r²SCAN run on monoclinic Na3Sc(BO3)2 (P21/c, No. 14) finished: elastic modulus c44 = 17.3 GPa, elastic modulus c55 = 37.2 GPa, elastic modulus c66 = 77.6 GPa, elastic modulus c15 = 39.5 GPa, elastic modulus c25 = 1.6 GPa, elastic modulus c35 = 22.5 GPa